formula, space group, system, functional, result
TiNb₂WAl₁₂, No. 35, "neutral Al vacancy (next to 8 Al, 3 Nb and 1 W), 48-atom simulation cell", DFT-HSE06, density of states within about 0.4 eV of the Fermi level 0.220 states/eV per atom
ordered Zr₀.₅Ti₀.₅SeTe, No. 6, -, DFT (LDA), density of states within about 0.4 eV of the Fermi level 0.413 states/eV per atom
FeN₂, No. 58, -, DFT-PBEsol, density of states within about 0.4 eV of the Fermi level 0.880 states/eV per atom; spin polarisation near the Fermi level -9.17 %; shear modulus (Hill average) 217.8 GPa; Young's modulus (Hill average) 533.0 GPa; largest spin moment on one atom 0.068 μB; Poisson's ratio (Hill average) 0.224
Ba₂ZnAl₂, No. 12, -, DFT-r2SCAN, density of states within about 0.4 eV of the Fermi level 0.706 states/eV per atom